crystal  symmetry  case  theory  remark  result
Mg3Pb4Se7  C2/m, #12  neutral Mg monovacancy (site 1 of 2), 42-atom cell, chemical potentials of the pure elements  r2SCAN+SOC  doubtful: it includes the strain energy of another functional's geometry  formation energy 3.3 eV
Co2Cu3Pd3  Pmmm  1 + 1 superlattice  DFT (LDA)  -  density of states within about 0.4 eV of the Fermi level 1.171 states/eV per atom; spin polarisation near the Fermi level -68.77 %; largest spin moment on one atom 1.948 μB
BaLaIn  P4/nmm, #129  -  DFT-r2SCAN  -  bulk modulus 22 GPa
Th(AsO4)Cl  C2/m, #12  -  DFT-r2SCAN  -  nearest neighbours (As–O) 1.66 Å; nearest neighbours (Th–O) 2.27 Å; nearest neighbours (Th–Cl) 2.84 Å
Mg2Hf2Ir3  R-3m  -  DFT-r2SCAN  -  volume 18 Å³ per atom
Sr2Ni4BiSb3  P-4m2, #115  -  DFT-r2SCAN  -  nearest neighbours (Ni–Sb) 2.55 Å; nearest neighbours (Ni–Bi) 2.63 Å; nearest neighbours (Sr–Ni) 3.33 Å
CuAgP4  P21, #4  temperature: 600, bands: hse06, carriers: holes, doping: 19  phonons at Γ and the response to a field (r2SCAN)  -  static permittivity, as AMSET was given it 14.3; polar phonon's effective energy 15 meV
In0.75Ga0.25As/In0.125Al0.875As0.5625Sb0.4375 on Al0.5Ga0.5Sb(001)  -  -  HSE06+SOC  -  electron barrier from the first layer into the second 1.088 eV; hole barrier from the first layer into the second 0.052 eV; theoretical first layer's gap 0.139 eV; theoretical second layer's gap 1.279 eV
Lu4Zr3O12  P-1  electrons  r2SCAN+SOC  -  Seebeck coefficient at 900 K (doping 1e+18 per cm³) -740 μV/K; Seebeck coefficient at 900 K (doping 1e+19 per cm³) -542 μV/K; Seebeck coefficient at 900 K (doping 1e+20 per cm³) -345 μV/K; Seebeck coefficient at 900 K (doping 1e+21 per cm³) -155 μV/K
Ba2Ag2ZnO2Se2  I4/mmm, #139  -  TASK  -  electron effective mass 0.21 electron masses
sinoite (Si2ON2)  -  C dopant on an O site  r2SCAN with HSE06 band edges  -  emission width at 300 K (hole capture at charge -1) 0.69 eV
hexagonal antiperovskite Ba3SbN  -  hole transport  HSE06+SOC  -  Seebeck coefficient at 900 K (doping 1e+18 per cm³) 552 μV/K; Seebeck coefficient at 900 K (doping 1e+19 per cm³) 358 μV/K; Seebeck coefficient at 900 K (doping 1e+20 per cm³) 190 μV/K; Seebeck coefficient at 900 K (doping 1e+21 per cm³) 96 μV/K